DFT results

With Boltzmann equation in r2SCAN+rVV10, we obtain for SbS2 in C2/m a coherence fraction κC/(κP + κC) at 300 K from r2SCAN BTE calculations of 16.26 %, a mean ratio of phonon line width to phonon frequency at 300 K (DFT-BTE, r2SCAN) of 6.67 % and a lattice thermal conductivity (κxx + κyy + κzz)/3 at 300 K (r2SCAN, BTE) of 1.78 W m-1 K-1. With r²SCAN, we obtain for AuNi2Ge4 in R-3m an electron-phonon coupling parameter λep of 0.40, a percentage of the electron-phonon coupling constant λ from the three lowest branches of 28 %, a critical temperature for superconductivity of 0.20 K, a superconducting Tc from anisotropic theory of 0.53 K, a Tc^McMillan of 0.24 K and a superconducting transition temperature from the Allen–Dynes formula of 0.25 K. Calculations on strontium diffusion via vacancies in Nb4Sr5O15 in P-3c1 (ion charge: 2, path: the easiest) with r2SCAN on a learned potential's paths yield a migration barrier of 0.64 eV. Calculations on Hg3CdS2Te2 in R3m (-1% [1-100] uniaxial strain) with PBEsol yield an E_strained − E_unstrained of 0.272 meV/atom and a σ_uniaxial (tensile > 0) of -0.326 GPa. With r2SCAN+rVV10, we obtain for BiN2F3 in P2_1/m an E above hull of 102 meV/atom, an E_coh of 4.16 eV per atom, a calculated density of 4.65 g/cm^3 and a formation energy with SOC of -1.604 eV per atom. With r2SCAN+rVV10, we obtain for RhCs2OCl5 in Cmcm a Cs 5p electron count per atom (filled states) of 6.0, a VBM-referenced center of mass of the occupied Cs 5p partial DOS of -6.00 eV, a Rh 4d electron count per atom (filled states) of 7.1, a VBM-referenced center of mass of the occupied Rh 4d partial DOS of -3.13 eV, an O 2p electron count per atom (filled states) of 4.4 and a VBM-referenced center of mass of the occupied O 2p partial DOS of -3.21 eV. Calculations on HgMgSeS in R3m with HSE06 yield an optical permittivity ε_opt of 6.03, a refraction index of 2.46, a birefringence of 0.131, a reflectivity below the band gap of 0.177 and an electronic polarizability αe of 15.3 Å³ per formula unit. Calculations on Bi_Sn in Sn2Zn3CuPt in P6_3/mmc (1/12 substitution) with BEEF-vdW yield a near-Fermi-level density of states (DOS, window half-width ≈ 0.4 eV) of 0.282 states/eV per atom. With r2SCAN+rVV10, we obtain for CsCeCdS3 in Cmcm a magnetization M of 0.00 μB per atom. With r2SCAN+U, we obtain for CrLaSrO4 in I4mm a constant-volume specific heat (Cv, 298 K) of 0.415 J/g·K. Calculations on Na4Pa3NbN8 in R-3m with HSE06 yield a calculated electronic band gap Eg with SOC included of 2.11 eV. Calculations on a nearest-neighbor C_O–C_O pair in cubic diindium trioxide with PBE0 (remark: C_O–C_O(+6) may not be converged; the host may rearrange around C_O(+4); a level of C_O–C_O may be missing) yield a binding energy of the complex ((C_O–C_O)^{6+} from C_O^{2+} + C_O^{4+}, positive if bound) of -0.43 eV.